We ran LMBJ on orthorhombic Ra2SrSe3 (space group Immm) and found that its calculated band gap Eg is 3.10 eV.